Computed values

## RaMnO3 (P63/mmc), temperature: 300
r2SCAN results
Γ_4ph/Γ_total of heat-carrying phonons at 300 K (r2SCAN, BTE): 13.8 %
thermal-conductivity-weighted median phonon mean free path at 300 K from r2SCAN BTE calculations: 41.8 nm